Crystal  Space group  Method  Remark  Result
FeAl3O6  Pc  r2SCAN  -  unit cell volume (Z = 2) 177.6 Å³; volume per atom 8.880 Å³
Li2HgGeO4  C2221  SevenNet-0+D3(BJ) (machine-learned potential)  -  conventional cell volume 408.8 Å³; number of formula units Z 4; volume per atom 12.78 Å³
CuRh2  I4/mmm  PET-OMat-S (machine-learned potential)  -  volume of the unit cell (Z = 2) 80.77 Å³; volume per atom 13.46 Å³
In2BAsSb2  Pm  PET-MAD-S 1.6 (machine-learned potential)  -  unit cell volume (12 atoms) 318.3 Å³; volume per atom 26.53 Å³
hexagonal La2O3  P-3m1  PET-OMAD-S (machine-learned potential)  doubtful: it relaxed to a cell whose proportions differ from the given one's by over 8%  unit cell volume 79.20 Å³; number of formula units Z 1; volume per atom 15.84 Å³
Co2Ni2GeSi3  Pm  PBE  -  unit cell volume 99.15 Å³; number of atoms in the cell 8
Ba2Zr2Ti3O12  R-3  PET-OMat-S (machine-learned potential)  -  unit cell volume (hexagonal axes, 57 atoms) 754.0 Å³
Ba2La2Cu2Se3S3  Pm  PET-MAD-S 1.6+D3(BJ) (machine-learned potential)  -  unit cell volume 328.0 Å³; number of atoms in the cell 12; volume per atom 27.33 Å³
Sr(BF4)F  C2/c  r2SCAN  -  unit cell volume 507.4 Å³; number of formula units Z 4
NiPt2  Fm-3m  PBEsol  -  unit-cell volume 182.8 Å³; number of formula units Z 4
MgZn3S3Te  P3m1  PBEsol  -  cell volume 176.6 Å³; number of formula units Z 1
rutile-type RuO2  -  r2SCAN  -  unit cell volume 62.88 Å³; number of formula units Z 2
Ga2S2Se  Cc  PBEsol  -  unit-cell volume (20 atoms) 451.9 Å³
HfGeZrTiO8  P2  PBEsol+U  -  cell volume (12 atoms) 150.3 Å³
LiRhSn  Cmcm  PBEsol  -  unit-cell volume (Z = 4) 204.1 Å³; volume per atom 17.01 Å³
Y3Te2Se  I4/mmm  r2SCAN  -  volume of the unit cell 332.0 Å³; number of atoms in the cell 12; volume per atom 27.67 Å³